Computed values

Holes in AgNO2 in Imm2 was studied in r2SCAN + spin-orbit coupling (remark: The undoped crystal's own electrons and holes change the coefficient by 10 μV/K or more up to 10¹⁸ per cm³ at 900 K, and the second set's often at heavier doping and lower temperature too. Those values hang on the gap, and on giving electrons and holes the same relaxation time. r2SCAN usually makes a gap too narrow. HSE06 gives these bands a gap of 2.65 eV), where its Seebeck coefficient α for a doping density of 1e+18/cm³ at 600 K equals 755 μV/K, its Seebeck coefficient α for a doping density of 1e+19/cm³ at 600 K equals 556 μV/K, its Seebeck coefficient α for a doping density of 1e+20/cm³ at 600 K equals 360 μV/K and its Seebeck coefficient α for a doping density of 1e+21/cm³ at 600 K equals 181 μV/K.
Within HSE06 + spin-orbit coupling, holes in thorium tantalum oxide (ThTa2O7) in C2/m is found to have a Seebeck coefficient α for a doping density of 1e+18/cm³ at 600 K of 707 μV/K, a Seebeck coefficient α for a doping density of 1e+19/cm³ at 600 K of 508 μV/K, a Seebeck coefficient α for a doping density of 1e+20/cm³ at 600 K of 311 μV/K and a Seebeck coefficient α for a doping density of 1e+21/cm³ at 600 K of 121 μV/K.
Conduction electrons in As1 Cd1 Sb1 Sn1 in I2_12_12_1 was studied in HSE06 + spin-orbit coupling, where its Seebeck coefficient α for a doping density of 1e+18/cm³ at 600 K equals -80 μV/K and its Seebeck coefficient α for a doping density of 1e+19/cm³ at 600 K equals -79 μV/K.
Within HSE06 + spin-orbit coupling, electrons in YRh3C in Pm-3m is found to have a Seebeck coefficient α for a doping density of 1e+18/cm³ at 600 K of -15 μV/K, a Seebeck coefficient α for a doping density of 1e+19/cm³ at 600 K of -15 μV/K, a Seebeck coefficient α for a doping density of 1e+20/cm³ at 600 K of -16 μV/K and a Seebeck coefficient α for a doping density of 1e+21/cm³ at 600 K of -25 μV/K.
Conduction electrons in O12 P3 Ta1 Ti1 in R3c was studied in HSE06 + spin-orbit coupling (remark: The electrons are so heavy that they may hop rather than move in bands, which the calculation assumes), where its Seebeck coefficient α for a doping density of 1e+18/cm³ at 600 K equals -802 μV/K, its Seebeck coefficient α for a doping density of 1e+19/cm³ at 600 K equals -603 μV/K, its Seebeck coefficient α for a doping density of 1e+20/cm³ at 600 K equals -405 μV/K and its Seebeck coefficient α for a doping density of 1e+21/cm³ at 600 K equals -204 μV/K.
Within r2SCAN + spin-orbit coupling, holes in S2 Sb2 Se1 in Pnma (remark: The undoped crystal's own electrons and holes change the coefficient by 10 μV/K or more up to 10¹⁸ per cm³ at 600 K and up to 10¹⁹ at 900 K, and the second set's often at heavier doping and lower temperature too. Those values, of which some even have their sign reversed, hang on the gap, and on giving electrons and holes the same relaxation time. r2SCAN usually makes a gap too narrow. HSE06 gives these bands a gap of 0.73 eV) is found to have a Seebeck coefficient α for a doping density of 1e+18/cm³ at 600 K of 411 μV/K, a Seebeck coefficient α for a doping density of 1e+19/cm³ at 600 K of 308 μV/K, a Seebeck coefficient α for a doping density of 1e+20/cm³ at 600 K of 154 μV/K and a Seebeck coefficient α for a doping density of 1e+21/cm³ at 600 K of 78 μV/K.
Within HSE06 + spin-orbit coupling, conduction electrons in ZnC8O4F4·4H2O in P-1 (remark: The electrons are so heavy that they may hop rather than move in bands, which the calculation assumes) is found to have a Seebeck coefficient α for a doping density of 1e+18/cm³ at 600 K of -731 μV/K, a Seebeck coefficient α for a doping density of 1e+19/cm³ at 600 K of -533 μV/K, a Seebeck coefficient α for a doping density of 1e+20/cm³ at 600 K of -334 μV/K and a Seebeck coefficient α for a doping density of 1e+21/cm³ at 600 K of -130 μV/K.
Within HSE06 + spin-orbit coupling, electrons in Ba2CaSi4B2O14 in I-42m is found to have a Seebeck coefficient α for a doping density of 1e+18/cm³ at 600 K of -503 μV/K, a Seebeck coefficient α for a doping density of 1e+19/cm³ at 600 K of -307 μV/K and a Seebeck coefficient α for a doping density of 1e+20/cm³ at 600 K of -131 μV/K.
Holes in F1 O3 Se1 Y1 in P2_1/m was studied in HSE06 + spin-orbit coupling, where its Seebeck coefficient α for a doping density of 1e+18/cm³ at 600 K equals 750 μV/K, its Seebeck coefficient α for a doping density of 1e+19/cm³ at 600 K equals 552 μV/K, its Seebeck coefficient α for a doping density of 1e+20/cm³ at 600 K equals 354 μV/K and its Seebeck coefficient α for a doping density of 1e+21/cm³ at 600 K equals 163 μV/K.
Within HSE06 + spin-orbit coupling, conduction electrons in C1 N4 Si2 in Aea2 is found to have a Seebeck coefficient α for a doping density of 1e+18/cm³ at 600 K of -666 μV/K, a Seebeck coefficient α for a doping density of 1e+19/cm³ at 600 K of -468 μV/K, a Seebeck coefficient α for a doping density of 1e+20/cm³ at 600 K of -275 μV/K and a Seebeck coefficient α for a doping density of 1e+21/cm³ at 600 K of -117 μV/K.
Holes in Mg3Ga2S6 in R3 was studied in r2SCAN + spin-orbit coupling, where its Seebeck coefficient α for a doping density of 1e+18/cm³ at 600 K equals 723 μV/K, its Seebeck coefficient α for a doping density of 1e+19/cm³ at 600 K equals 525 μV/K, its Seebeck coefficient α for a doping density of 1e+20/cm³ at 600 K equals 326 μV/K and its Seebeck coefficient α for a doping density of 1e+21/cm³ at 600 K equals 129 μV/K.
Holes in NaPrTiO4 in P4/nmm was studied in HSE06, where its Seebeck coefficient α for a doping density of 1e+18/cm³ at 600 K equals 833 μV/K, its Seebeck coefficient α for a doping density of 1e+19/cm³ at 600 K equals 634 μV/K, its Seebeck coefficient α for a doping density of 1e+20/cm³ at 600 K equals 437 μV/K and its Seebeck coefficient α for a doping density of 1e+21/cm³ at 600 K equals 245 μV/K.
Holes in bismuth aluminum sulfide (BiAlS3) in P2_1/c was studied in HSE06 + spin-orbit coupling, where its Seebeck coefficient α for a doping density of 1e+18/cm³ at 600 K equals 710 μV/K, its Seebeck coefficient α for a doping density of 1e+19/cm³ at 600 K equals 513 μV/K, its Seebeck coefficient α for a doping density of 1e+20/cm³ at 600 K equals 320 μV/K and its Seebeck coefficient α for a doping density of 1e+21/cm³ at 600 K equals 147 μV/K.
Within r2SCAN + spin-orbit coupling, holes in barium bismuth oxide (BaBi2O6) in P-31m is found to have a Seebeck coefficient α for a doping density of 1e+18/cm³ at 600 K of 860 μV/K, a Seebeck coefficient α for a doping density of 1e+19/cm³ at 600 K of 662 μV/K, a Seebeck coefficient α for a doping density of 1e+20/cm³ at 600 K of 463 μV/K and a Seebeck coefficient α for a doping density of 1e+21/cm³ at 600 K of 265 μV/K.
Holes in barium zirconium nitride (BaZrN2) in P4/nmm was studied in HSE06 + spin-orbit coupling, where its Seebeck coefficient α for a doping density of 1e+18/cm³ at 600 K equals 648 μV/K, its Seebeck coefficient α for a doping density of 1e+19/cm³ at 600 K equals 452 μV/K, its Seebeck coefficient α for a doping density of 1e+20/cm³ at 600 K equals 274 μV/K and its Seebeck coefficient α for a doping density of 1e+21/cm³ at 600 K equals 144 μV/K.
Within r2SCAN + spin-orbit coupling, conduction electrons in C1 F1 O3 Rb1 Sr1 in P-6m2 is found to have a Seebeck coefficient α for a doping density of 1e+18/cm³ at 600 K of -512 μV/K, a Seebeck coefficient α for a doping density of 1e+19/cm³ at 600 K of -316 μV/K and a Seebeck coefficient α for a doping density of 1e+20/cm³ at 600 K of -137 μV/K.
Within r2SCAN + spin-orbit coupling, conduction electrons in As4 Be1 Ge2 Zn1 in I-4 (remark: The undoped crystal's own electrons and holes change the coefficient by 10 μV/K or more up to 10¹⁸ per cm³ at 900 K, and the second set's often at heavier doping and lower temperature too. Those values hang on the gap, and on giving electrons and holes the same relaxation time. r2SCAN usually makes a gap too narrow. HSE06 gives these bands a gap of 1.20 eV) is found to have a Seebeck coefficient α for a doping density of 1e+18/cm³ at 600 K of -502 μV/K, a Seebeck coefficient α for a doping density of 1e+19/cm³ at 600 K of -312 μV/K, a Seebeck coefficient α for a doping density of 1e+20/cm³ at 600 K of -169 μV/K and a Seebeck coefficient α for a doping density of 1e+21/cm³ at 600 K of -95 μV/K.
Holes in Ba2 O6 Sb1 Tb1 in Fm-3m was studied in r2SCAN + spin-orbit coupling, where its Seebeck coefficient α for a doping density of 1e+18/cm³ at 600 K equals 818 μV/K, its Seebeck coefficient α for a doping density of 1e+19/cm³ at 600 K equals 620 μV/K, its Seebeck coefficient α for a doping density of 1e+20/cm³ at 600 K equals 422 μV/K and its Seebeck coefficient α for a doping density of 1e+21/cm³ at 600 K equals 224 μV/K.
Within r2SCAN + spin-orbit coupling, holes in La2 O5 S2 Ti2 in I4/mmm (remark: The undoped crystal's own electrons and holes change the coefficient by 10 μV/K or more up to 10¹⁸ per cm³ at 900 K, and the second set's often at heavier doping and lower temperature too. Those values hang on the gap, and on giving electrons and holes the same relaxation time. r2SCAN usually makes a gap too narrow. HSE06 gives these bands a gap of 1.98 eV) is found to have a Seebeck coefficient α for a doping density of 1e+18/cm³ at 600 K of 605 μV/K, a Seebeck coefficient α for a doping density of 1e+19/cm³ at 600 K of 408 μV/K, a Seebeck coefficient α for a doping density of 1e+20/cm³ at 600 K of 224 μV/K and a Seebeck coefficient α for a doping density of 1e+21/cm³ at 600 K of 114 μV/K.
Within r2SCAN + spin-orbit coupling, holes in barium tantalum vanadium oxide (BaTaVO6) in P3 is found to have a Seebeck coefficient α for a doping density of 1e+18/cm³ at 600 K of 776 μV/K, a Seebeck coefficient α for a doping density of 1e+19/cm³ at 600 K of 578 μV/K, a Seebeck coefficient α for a doping density of 1e+20/cm³ at 600 K of 383 μV/K and a Seebeck coefficient α for a doping density of 1e+21/cm³ at 600 K of 208 μV/K.
Conduction electrons in paracelsian (BaAl2Si2O8) was studied in HSE06 + spin-orbit coupling, where its Seebeck coefficient α for a doping density of 1e+18/cm³ at 600 K equals -486 μV/K, its Seebeck coefficient α for a doping density of 1e+19/cm³ at 600 K equals -291 μV/K and its Seebeck coefficient α for a doping density of 1e+20/cm³ at 600 K equals -118 μV/K.
Holes in Se1 Te1 Zn2 in Cm was studied in r2SCAN + spin-orbit coupling, where its Seebeck coefficient α for a doping density of 1e+18/cm³ at 600 K equals 539 μV/K, its Seebeck coefficient α for a doping density of 1e+19/cm³ at 600 K equals 346 μV/K, its Seebeck coefficient α for a doping density of 1e+20/cm³ at 600 K equals 182 μV/K and its Seebeck coefficient α for a doping density of 1e+21/cm³ at 600 K equals 70 μV/K.
Within r2SCAN + spin-orbit coupling, holes in barium magnesium fluoride (Ba2Mg3F10) in C2/m (remark: The holes are so heavy that they may hop rather than move in bands, which the calculation assumes) is found to have a Seebeck coefficient α for a doping density of 1e+18/cm³ at 600 K of 826 μV/K, a Seebeck coefficient α for a doping density of 1e+19/cm³ at 600 K of 628 μV/K, a Seebeck coefficient α for a doping density of 1e+20/cm³ at 600 K of 430 μV/K and a Seebeck coefficient α for a doping density of 1e+21/cm³ at 600 K of 235 μV/K.
Within r2SCAN + spin-orbit coupling, holes in lead palladium bromide (Pb2PdBr6) in P2_1/c (remark: The undoped crystal's own electrons and holes change the coefficient by 10 μV/K or more up to 10¹⁸ per cm³ at 900 K, and the second set's often at heavier doping and lower temperature too. Those values hang on the gap, and on giving electrons and holes the same relaxation time. r2SCAN usually makes a gap too narrow. HSE06 gives these bands a gap of 2.34 eV) is found to have a Seebeck coefficient α for a doping density of 1e+18/cm³ at 600 K of 739 μV/K, a Seebeck coefficient α for a doping density of 1e+19/cm³ at 600 K of 541 μV/K, a Seebeck coefficient α for a doping density of 1e+20/cm³ at 600 K of 342 μV/K and a Seebeck coefficient α for a doping density of 1e+21/cm³ at 600 K of 137 μV/K.
Within HSE06 + spin-orbit coupling, electrons in LuScO3 in P63/mmc is found to have a Seebeck coefficient α for a doping density of 1e+18/cm³ at 600 K of -688 μV/K, a Seebeck coefficient α for a doping density of 1e+19/cm³ at 600 K of -490 μV/K, a Seebeck coefficient α for a doping density of 1e+20/cm³ at 600 K of -292 μV/K and a Seebeck coefficient α for a doping density of 1e+21/cm³ at 600 K of -100 μV/K.
Within r2SCAN + spin-orbit coupling, conduction electrons in gallium selenide (Ga2Se3) in I4_1md is found to have a Seebeck coefficient α for a doping density of 1e+18/cm³ at 600 K of -620 μV/K, a Seebeck coefficient α for a doping density of 1e+19/cm³ at 600 K of -423 μV/K, a Seebeck coefficient α for a doping density of 1e+20/cm³ at 600 K of -232 μV/K and a Seebeck coefficient α for a doping density of 1e+21/cm³ at 600 K of -86 μV/K.
Holes in cadmium zinc telluride (CdZnTe2) in Cm was studied in r2SCAN + spin-orbit coupling, where its Seebeck coefficient α for a doping density of 1e+18/cm³ at 600 K equals 554 μV/K, its Seebeck coefficient α for a doping density of 1e+19/cm³ at 600 K equals 359 μV/K, its Seebeck coefficient α for a doping density of 1e+20/cm³ at 600 K equals 179 μV/K and its Seebeck coefficient α for a doping density of 1e+21/cm³ at 600 K equals 59 μV/K.
Within r2SCAN + spin-orbit coupling, conduction electrons in Al2 Cu2 S1 Se3 in C2 is found to have a Seebeck coefficient α for a doping density of 1e+18/cm³ at 600 K of -369 μV/K, a Seebeck coefficient α for a doping density of 1e+19/cm³ at 600 K of -184 μV/K and a Seebeck coefficient α for a doping density of 1e+20/cm³ at 600 K of -72 μV/K.
Within HSE06 + spin-orbit coupling, holes in lanthanum bismuth oxide (La2BiO5) in P2_1/c is found to have a Seebeck coefficient α for a doping density of 1e+18/cm³ at 600 K of -3 μV/K, a Seebeck coefficient α for a doping density of 1e+19/cm³ at 600 K of 15 μV/K, a Seebeck coefficient α for a doping density of 1e+20/cm³ at 600 K of 125 μV/K and a Seebeck coefficient α for a doping density of 1e+21/cm³ at 600 K of 54 μV/K.
Conduction electrons in strontium titanium oxide (Sr2Ti3O8) in C2/m was studied in HSE06 + spin-orbit coupling, where its Seebeck coefficient α for a doping density of 1e+18/cm³ at 600 K equals -777 μV/K, its Seebeck coefficient α for a doping density of 1e+19/cm³ at 600 K equals -579 μV/K, its Seebeck coefficient α for a doping density of 1e+20/cm³ at 600 K equals -381 μV/K and its Seebeck coefficient α for a doping density of 1e+21/cm³ at 600 K equals -187 μV/K.
Within r2SCAN + spin-orbit coupling, holes in barium silver tin sulfide (BaAg2SnS4) in I222 (remark: The undoped crystal's own electrons and holes change the coefficient by 10 μV/K or more up to 10¹⁸ per cm³ at 900 K, and the second set's often at heavier doping and lower temperature too. Those values hang on the gap, and on giving electrons and holes the same relaxation time. r2SCAN usually makes a gap too narrow. HSE06 gives these bands a gap of 1.38 eV) is found to have a Seebeck coefficient α for a doping density of 1e+18/cm³ at 600 K of 497 μV/K, a Seebeck coefficient α for a doping density of 1e+19/cm³ at 600 K of 301 μV/K and a Seebeck coefficient α for a doping density of 1e+20/cm³ at 600 K of 128 μV/K.
Within r2SCAN + spin-orbit coupling, conduction electrons in α-P3N5 in C2/c is found to have a Seebeck coefficient α for a doping density of 1e+18/cm³ at 600 K of -688 μV/K, a Seebeck coefficient α for a doping density of 1e+19/cm³ at 600 K of -490 μV/K and a Seebeck coefficient α for a doping density of 1e+20/cm³ at 600 K of -293 μV/K.